{"compound": "CaYZnAl", "space_group": "P4mm", "method": "r2SCAN", "energy above the hull (EAH) [meV per atom]": 64, "cohesive energy Ec [eV/atom]": 3.14, "N(EF) [per eV per atom]": 0.46, "band-structure Sommerfeld coefficient γ_band [mJ/(mol K²)]": 4.36, "ρ_calc [g/cc]": 3.82}
{"compound": "YCrNbO6", "space_group": "Pc", "method": "PET-OMat, harmonic, on a structure that the potential relaxed and DFT didn't", "upper edge divided by lower edge of the lowest-frequency gap in the phonon spectrum computed with a machine-learning force field (1 without a gap)": 1, "EZP (ML potential) [meV per atom]": 66.7, "MLIP vibrational entropy S_vib at 298 K [J/(mol K)]": 164.7}
{"compound": "Mn5P4", "space_group": "I4/m", "method": "r2SCAN", "energy above the hull (EAH) [meV per atom]": 52, "cohesive energy Ec [eV/atom]": 3.80, "N(EF) [per eV per atom]": 0.57, "band-structure Sommerfeld coefficient γ_band [mJ/(mol K²)]": 12.15, "ρ_calc [g/cc]": 4.84}
{"compound": "HfZnAl", "space_group": "P-6m2", "method": "r2SCAN", "energy above the hull (EAH) [meV per atom]": 18, "cohesive energy Ec [eV/atom]": 4.23, "N(EF) [per eV per atom]": 0.31, "band-structure Sommerfeld coefficient γ_band [mJ/(mol K²)]": 2.19, "ρ_calc [g/cc]": 8.88, "DFT+SOC formation energy [eV/atom]": -0.417}
{"compound": "CoCu2", "space_group": "P-3m1", "system": "+3% biaxial strain in the (0001) plane", "method": "PBEsol+DMFT", "Sommerfeld coefficient γ [mJ/(mol K²)]": 33.09}
{"compound": "NiAuAl2", "space_group": "P4/mmm", "method": "r2SCAN", "energy above the hull (EAH) [meV per atom]": 78, "cohesive energy Ec [eV/atom]": 4.28, "N(EF) [per eV per atom]": 0.23, "band-structure Sommerfeld coefficient γ_band [mJ/(mol K²)]": 2.16, "ρ_calc [g/cc]": 9.29, "DFT+SOC formation energy [eV/atom]": -0.477}
{"compound": "Mo2Ga2Al7", "space_group": "C2/m", "method": "r2SCAN", "energy above the hull (EAH) [meV per atom]": 91, "cohesive energy Ec [eV/atom]": 4.00, "N(EF) [per eV per atom]": 0.26, "band-structure Sommerfeld coefficient γ_band [mJ/(mol K²)]": 6.7, "ρ_calc [g/cc]": 4.92}
{"compound": "PuMgRuRh", "space_group": "F-43m", "method": "r2SCAN", "energy above the hull (EAH) [meV per atom]": 49, "cohesive energy Ec [eV/atom]": 4.54, "N(EF) [per eV per atom]": 1.29, "band-structure Sommerfeld coefficient γ_band [mJ/(mol K²)]": 12.16, "ρ_calc [g/cc]": 11.39, "DFT+SOC formation energy [eV/atom]": -0.413}
{"compound": "PtPd2", "space_group": "P-3m1", "system": "+3% biaxial strain in the (0001) plane, other dimensions held", "method": "PBEsol+DMFT", "Sommerfeld coefficient γ [mJ/(mol K²)]": 13.410}
{"compound": "MnFeAl2", "space_group": "I4/mmm", "method": "r2SCAN", "energy above the hull (EAH) [meV per atom]": 0.0, "cohesive energy Ec [eV/atom]": 4.06, "N(EF) [per eV per atom]": 0.47, "band-structure Sommerfeld coefficient γ_band [mJ/(mol K²)]": 4.48, "ρ_calc [g/cc]": 5.11}
{"compound": "ZrRh2Zn", "space_group": "P4/mmm", "method": "r2SCAN", "energy above the hull (EAH) [meV per atom]": 15, "cohesive energy Ec [eV/atom]": 5.34, "N(EF) [per eV per atom]": 0.15, "band-structure Sommerfeld coefficient γ_band [mJ/(mol K²)]": 1.40, "ρ_calc [g/cc]": 9.89}
{"compound": "TmFe4Si2", "space_group": "P42/mnm", "method": "PBEsol+DMFT", "Sommerfeld coefficient γ [mJ/(mol K²)]": 57.953}
{"compound": "W7Mo5", "space_group": "C2/m", "method": "r2SCAN", "energy above the hull (EAH) [meV per atom]": 6, "cohesive energy Ec [eV/atom]": 6.99, "N(EF) [per eV per atom]": 0.41, "band-structure Sommerfeld coefficient γ_band [mJ/(mol K²)]": 11.6, "ρ_calc [g/cc]": 15.47, "DFT+SOC formation energy [eV/atom]": 0.005}
{"compound": "HfIr7", "space_group": "Fm-3m", "method": "r2SCAN", "energy above the hull (EAH) [meV per atom]": 11, "cohesive energy Ec [eV/atom]": 7.44, "N(EF) [per eV per atom]": 0.60, "band-structure Sommerfeld coefficient γ_band [mJ/(mol K²)]": 11.28, "ρ_calc [g/cc]": 21.46, "DFT+SOC formation energy [eV/atom]": -0.410}
{"compound": "NaSeS2", "space_group": "C2/c", "method": "r2SCAN+rVV10", "energy above the hull (EAH) [meV per atom]": 31, "cohesive energy Ec [eV/atom]": 3.00, "N(EF) [per eV per atom]": 0.12, "band-structure Sommerfeld coefficient γ_band [mJ/(mol K²)]": 1.12, "ρ_calc [g/cc]": 2.85}
{"compound": "WCo2Al", "space_group": "P4/mmm", "method": "PBEsol+DMFT", "Sommerfeld coefficient γ [mJ/(mol K²)]": 5.880}
{"compound": "ZnNiP", "space_group": "P4/nmm", "method": "PBEsol+DMFT", "Sommerfeld coefficient γ [mJ/(mol K²)]": 3.000}
{"compound": "AgBi2F12", "space_group": "P-1", "method": "r2SCAN+rVV10", "heat capacity at 50 K and constant volume [J/(mol K)]": 94, "heat capacity at 100 K and constant volume [J/(mol K)]": 184, "heat capacity at 200 K and constant volume [J/(mol K)]": 276, "heat capacity at 298 K and constant volume [J/(mol K)]": 318, "heat capacity at 600 K and constant volume [J/(mol K)]": 357, "heat capacity at 1000 K and constant volume [J/(mol K)]": 368}
{"compound": "ZrVSn", "space_group": "P4/nmm", "system": "on the lattice of ZrTiSn", "method": "PBEsol+DMFT", "Sommerfeld coefficient γ [mJ/(mol K²)]": 6.171}
{"compound": "TiPd12Ag3", "space_group": "P4/mmm", "method": "r2SCAN", "energy above the hull (EAH) [meV per atom]": 30, "cohesive energy Ec [eV/atom]": 4.10, "N(EF) [per eV per atom]": 0.98, "band-structure Sommerfeld coefficient γ_band [mJ/(mol K²)]": 37.0, "ρ_calc [g/cc]": 11.2}
{"compound": "VNi2Te6", "space_group": "C2/m", "system": "at 6 GPa", "method": "PBEsol+DMFT", "Sommerfeld coefficient γ [mJ/(mol K²)]": 44.019}
{"compound": "LaTi3NbN5", "space_group": "Pmmn", "method": "r2SCAN, harmonic", "band-edge frequency ratio f_upper/f_lower of the first phononic bandgap calculated with r2SCAN (1 if no gap exists)": 1, "r2SCAN ZPE [meV per atom]": 64.1, "vib. entropy (298 K, r2SCAN) [J/(mol K)]": 188}
{"compound": "ScNi6Ga6", "space_group": "Immm", "method": "r2SCAN", "energy above the hull (EAH) [meV per atom]": 6, "cohesive energy Ec [eV/atom]": 4.24, "N(EF) [per eV per atom]": 0.54, "band-structure Sommerfeld coefficient γ_band [mJ/(mol K²)]": 16.6, "ρ_calc [g/cc]": 7.99}
{"compound": "RuIr4Ga5", "space_group": "P4/mmm", "method": "r2SCAN", "energy above the hull (EAH) [meV per atom]": 19, "cohesive energy Ec [eV/atom]": 5.35, "N(EF) [per eV per atom]": 0.19, "band-structure Sommerfeld coefficient γ_band [mJ/(mol K²)]": 4.4, "ρ_calc [g/cc]": 14.73, "DFT+SOC formation energy [eV/atom]": -0.427}
{"compound": "ScTiBe2Si2", "space_group": "P-3m1", "method": "r2SCAN", "energy above the hull (EAH) [meV per atom]": 29, "cohesive energy Ec [eV/atom]": 4.85, "N(EF) [per eV per atom]": 0.38, "band-structure Sommerfeld coefficient γ_band [mJ/(mol K²)]": 5.40, "ρ_calc [g/cc]": 3.36}
{"compound": "2H-copper(I) gallium oxide (CuGaO2)", "method": "r2SCAN", "isotropically averaged linear thermal expansion coefficient (TEC) at 300 K [ppm/K]": 6.200, "basal-plane linear expansion coefficient α⊥ at 300 K [ppm/K]": 8.287, "linear thermal expansion coefficient parallel to the c axis at 300 K [ppm/K]": 2.027, "macroscopic Grüneisen parameter at 300 K": 1.065, "constant-pressure heat capacity at 300 K [J/(mol K)]": 77.08, "entropy at 298.15 K [J/(mol K)]": 82.00, "experimental value": "CuGaO2 (R-3m): standard entropy = 83.3 J/(mol K) (298 K)"}
{"compound": "BaSrCu2O4", "space_group": "Amm2", "method": "r2SCAN", "heat capacity at 50 K and constant volume [J/(mol K)]": 37.6, "heat capacity at 100 K and constant volume [J/(mol K)]": 90.4, "heat capacity at 200 K and constant volume [J/(mol K)]": 146.4, "heat capacity at 298 K and constant volume [J/(mol K)]": 170.4, "heat capacity at 600 K and constant volume [J/(mol K)]": 191.2, "heat capacity at 1000 K and constant volume [J/(mol K)]": 196.0}
{"compound": "ordered Ta0.75Nb0.25", "space_group": "P4/mmm", "method": "r2SCAN", "energy above the hull (EAH) [meV per atom]": 9, "cohesive energy Ec [eV/atom]": 7.57, "N(EF) [per eV per atom]": 1.31, "band-structure Sommerfeld coefficient γ_band [mJ/(mol K²)]": 3.09, "ρ_calc [g/cc]": 14.62, "DFT+SOC formation energy [eV/atom]": 0.000}
{"compound": "topaz-type Al2GeO4F2", "method": "r2SCAN", "heat capacity at 50 K and constant volume [J/(mol K)]": 9.0, "heat capacity at 100 K and constant volume [J/(mol K)]": 42.3, "heat capacity at 200 K and constant volume [J/(mol K)]": 109.8, "heat capacity at 298 K and constant volume [J/(mol K)]": 152.1, "heat capacity at 600 K and constant volume [J/(mol K)]": 200.7, "heat capacity at 1000 K and constant volume [J/(mol K)]": 215.1}
{"compound": "C9H7NO4Zn", "space_group": "C2/c", "method": "r2SCAN+rVV10", "heat capacity at 50 K and constant volume [J/(mol K)]": 33, "heat capacity at 100 K and constant volume [J/(mol K)]": 90, "heat capacity at 200 K and constant volume [J/(mol K)]": 169, "heat capacity at 298 K and constant volume [J/(mol K)]": 229, "heat capacity at 600 K and constant volume [J/(mol K)]": 359, "heat capacity at 1000 K and constant volume [J/(mol K)]": 442}
{"compound": "Rb2NaCu2Cl6", "space_group": "C2/m", "method": "r2SCAN+U+rVV10", "energy above the hull (EAH) [meV per atom]": 60, "N(EF) [per eV per atom]": 0.43, "band-structure Sommerfeld coefficient γ_band [mJ/(mol K²)]": 11.2, "ρ_calc [g/cc]": 3.00}
{"compound": "Sr2Pd5Sn3", "space_group": "Ibam", "method": "r2SCAN", "energy above the hull (EAH) [meV per atom]": 28, "cohesive energy Ec [eV/atom]": 4.08, "N(EF) [per eV per atom]": 0.39, "band-structure Sommerfeld coefficient γ_band [mJ/(mol K²)]": 9.3, "ρ_calc [g/cc]": 7.90, "DFT+SOC formation energy [eV/atom]": -0.690}